Simulation summary

Cr5Ga2C3 [R-3m] by MACE-MPA-0 (machine-learned potential) => cell volume V (hexagonal axes) 318.9 Å³, number of formula units Z 3